1. Rb$_3$Cr$_2$SnBr$_9$ (#164): r2SCAN+U+rVV10 magnetization 0.20 T, degree of spin polarisation at the Fermi energy 100 %
2. MnVP$_2$O$_7$ (#5): r2SCAN+U magnetization 0.19 T
3. manganese(III) fluoride (#55): r2SCAN+U magnetization 0.83 T
4. Ti$_2$Mn$_2$RuIrSi$_2$ (#115): r2SCAN meta-GGA magnetization 0.11 T, degree of spin polarisation at the Fermi energy -86 %